Simulation summary

## C₁₃H₁₉ClGeN₂ (P-1)
r2SCAN+rVV10 results
nearest neighbours (H–C): 1.08 Å
nearest neighbours (N–C): 1.34 Å
nearest neighbours (N–Ge): 1.93 Å
nearest neighbours (Ge–Cl): 2.40 Å

## EuBe₂P₂ (P-3m1)
r²SCAN results
nearest neighbours (Be–P): 2.24 Å
nearest neighbours (Eu–P): 2.93 Å

## Ba₂GaSnP (P2₁/m)
r2SCAN+rVV10 results
nearest neighbours (Ga–P): 2.28 Å
nearest neighbours (Ga–Sn): 2.70 Å
nearest neighbours (Ba–P): 3.08 Å

## Mg₇Ag₂Ga (P3m1)
r²SCAN results
nearest neighbours (Mg–Ag): 2.71 Å
nearest neighbours (Mg–Ga): 2.75 Å
nearest neighbours (Mg–Mg): 2.96 Å